According to r²SCAN, a (101̄1)-oriented surface of PdHg (space group P6₃/mmc, No. 194) has a WF of 4.63 eV. According to r²SCAN, Sr₂Pd₃AuSb₄ (space group P4̄m2, No. 115) has an average volume per atom of 23.9 Å^3/atom.